Computed values

| Compound | Space group | Case | Method | Work function [eV] |
|---|---|---|---|---|
| yttrium iron gallium carbide (YFe2GaC) | #63 | (112)-oriented surface | DFT-r2SCAN | 4.03 |